Calculated properties

Li6NiZn2Si3 (Imm2) / a learned potential / energy of the lowest competing structure found in a search relative to this crystal (both relaxed with a machine-learning potential, not DFT) 86 meV atom⁻¹